{"formula": "Rb2NaScI6", "sg": "No. 225", "xc": "r2SCAN+rVV10", "m_e* [m₀]": 2.41}